Computed values

## strontium nitride (Sr3N2) in R-3c, No. 167
DFT (r2SCAN) results
average volume per atom: 22.6 A^3/atom

## ZrCoNiSi2 in I-4m2, No. 119, +1% [001] uniaxial strain
HISS results
average volume per atom: 13.6 A^3/atom